Calculated properties

HSE06 run on CsLuBiF7 in Cmcm, #63 finished: unit cell volume (Z = 4) = 741.6 Å³
r²SCAN run on Sr2Ag2ZrS5 in C2/m, #12 finished: unit cell volume (Z = 2) = 451.0 Å³
LDA run on ordered Sn0.75Ge0.25S in Cm, #8 finished: unit cell volume (16 atoms) = 361.9 Å³
PBEsol run on NaAlSi in P4/nmm finished: unit cell volume (6 atoms) = 123.0 Å³, volume per atom = 20.51 Å³
r2SCAN+rVV10 run on Y4MgGa12 in Im-3m, #229 finished: unit cell volume (34 atoms) = 652.1 Å³
r2SCAN+rVV10 run on InAs2O6 in P-31m, #162 finished: unit cell volume = 100.2 Å³, number of atoms in the cell = 9
PBE run on B2 RuTi finished: unit cell volume (2 atoms) = 29.29 Å³
r²SCAN run on Ti2TaC2Sb2 in R-3m, #166 finished: unit cell volume (hexagonal axes, Z = 3) = 355.7 Å³
SevenNet-0 (machine-learned potential) run on SrNiHgGa2 in P4/mmm finished: unit cell volume = 114.6 Å³, number of formula units Z = 1
BEEF-vdW run on Th2Ru3Ir3B4 in Imm2, #44 finished: unit cell volume (24 atoms) = 333.1 Å³
mBEEF run on TiAu3 in Pm-3m, #221 finished: unit cell volume = 68.21 Å³, number of formula units Z = 1
PET-OMat-S (machine-learned potential) run on CsRb2TlCl6 in R3, #146 finished: unit cell volume (hexagonal axes, Z = 3) = 1166 Å³